First-principles data

Q: What does DFT-r2SCAN give for ThIrGe in Pnma, #62?
A: The net spin moment is 0.00 Bohr magnetons per atom.

Task: estimate the DFT-PBE result for Mn6Rh5Pt5Zn4 in P4/m, #83.
Answer: net spin moment 0.00 Bohr magnetons per atom

Task: estimate the r2SCAN+rVV10 result for CsTlTe3 in P21/c, #14.
Answer: net spin moment 0.00 Bohr magnetons per atom

Task: estimate the DFT-r2SCAN result for Mg2AgAl in I4/mmm, #139.
Answer: net spin moment 0.00 Bohr magnetons per atom

Task: estimate the DFT-HSE06 result for BiAl(BO3)2 in R-3.
Answer: net spin moment 0.00 Bohr magnetons per atom

Task: estimate the DFT-r2SCAN result for V5W7Os4 in P2, #3.
Answer: net spin moment 0.00 Bohr magnetons per atom

Task: estimate the r2SCAN+rVV10 result for Ba2CaLaSb3 in P213, #198.
Answer: net spin moment 0.00 Bohr magnetons per atom

Q: What does r2SCAN+rVV10 give for Na2UO4 in Cmmm, #65?
A: The net spin moment is 0.00 Bohr magnetons per atom.